Formula & Symmetry & Functional & Result \\
\hline
YPtCuAl₂ & I4mm & DFT (r2SCAN) & mean Bader atomic volume of yttrium 15.6 Å^3; mean Bader atomic volume of platinum 32.6 Å^3; mean Bader atomic volume of copper 23.4 Å^3; mean Bader atomic volume of aluminum 8.6 Å^3 \\
V₅W₃O₂₀ & P1 & r2SCAN+U & mean Bader atomic volume of vanadium 7.1 Å^3; mean Bader atomic volume of tungsten 9.1 Å^3; mean Bader atomic volume of oxygen 14.2 Å^3 \\
C12H16Cl3Cu3N4 & P-1 & r2SCAN+rVV10 & mean Bader atomic volume of nitrogen 12.9 Å^3; mean Bader atomic volume of hydrogen 6.0 Å^3; mean Bader atomic volume of copper 13.8 Å^3; mean Bader atomic volume of carbon 9.3 Å^3; mean Bader atomic volume of chlorine 29.4 Å^3 \\
Y₂Co₂Zn₁₅ & R3̄m & DFT (r2SCAN) & mean Bader atomic volume of yttrium 16.3 Å^3; mean Bader atomic volume of cobalt 14.2 Å^3; mean Bader atomic volume of zinc 15.0 Å^3 \\